{"compound": "Sn", "space_group": "P63/mmc", "method": "DFT-PBE", "cell volume [Å³]": 293.8, "number of atoms in the cell": 8}
{"compound": "ordered In0.5Ga0.5O", "space_group": "R3m", "method": "r²SCAN+D3(BJ)", "conventional cell volume (hexagonal axes) [Å³]": 176.0, "number of atoms in the cell": 12}
{"compound": "ScCl3", "space_group": "R-3", "method": "BEEF-vdW", "volume of the conventional unit cell (hexagonal axes, 24 atoms) [Å³]": 676.1}
{"compound": "Pd5AuBi4", "space_group": "Immm", "method": "DFT-PBEsol", "unit cell volume [Å³]": 414.3, "number of formula units Z": 2}
{"compound": "SrV3NSe4", "space_group": "Cmc21", "method": "DFT-r2SCAN", "unit cell volume (Z = 4) [Å³]": 726.5}
{"compound": "LiAg3Cu2P2S8", "space_group": "C2", "method": "DFT-r2SCAN", "volume of the unit cell [Å³]": 622.3, "number of formula units Z": 2}
{"compound": "YGe3", "space_group": "Cmcm", "method": "DFT (LDA)", "volume of the unit cell (16 atoms) [Å³]": 311.5}
{"compound": "Nb6PtAl", "space_group": "Pm-3", "method": "DFT-PBEsol", "conventional cell volume (Z = 1) [Å³]": 135.5}
{"compound": "AlB5N6", "space_group": "P3m1", "method": "DFT-PBE", "cell volume (Z = 1) [Å³]": 80.56}
{"compound": "BaSrBe2O(BO3)2", "space_group": "P312", "method": "r²SCAN+rVV10", "conventional cell volume [Å³]": 150.7, "number of atoms in the cell": 13}
{"compound": "Cu4In3GaO8", "space_group": "P-3m1", "method": "DFT-PBEsol", "cell volume [Å³]": 208.0, "number of formula units Z": 1}
{"compound": "Ta5Zr", "space_group": "Cmmm", "method": "rev-vdW-DF2", "cell volume V (Z = 2) [Å³]": 223.6}
{"compound": "GaAlBAs3", "space_group": "Imm2", "method": "DFT-PBEsol", "unit cell volume [Å³]": 234.3, "number of formula units Z": 2}
{"compound": "Y2CN", "space_group": "R-3m", "method": "DFT-r2SCAN", "volume of the conventional unit cell (hexagonal axes, 12 atoms) [Å³]": 187.1, "volume per atom [Å³]": 15.59}
{"compound": "Li3PdGa2Al3", "space_group": "P-62m", "method": "optB88-vdW", "unit-cell volume [Å³]": 143.3, "number of formula units Z": 1}
{"compound": "WVO4", "space_group": "Cmmm", "method": "DFT-PBEsol", "volume of the unit cell (Z = 2) [Å³]": 124.8}